Computed values

With PBEsol, we obtain for SrZn2AlGe (space group Fmm2) (remark: doubtful: it relaxed to a cell whose proportions differ from the given one's by over 8%) a unit cell volume (20 atoms) of 396.5 Å³. Calculations on Ag6ZnSn2 (space group No. 71) with PET-OMat-S (machine-learned potential) yield a unit cell volume (Z = 2) of 359.4 Å³. Calculations on YAgTe2 (space group No. 164) with TM yield a unit cell volume of 110.7 Å³ and a number of atoms in the cell of 4. Calculations on K2Fe(CO3)(PO4) (space group No. 11) with r²SCAN+U yield a unit cell volume (24 atoms) of 357.4 Å³.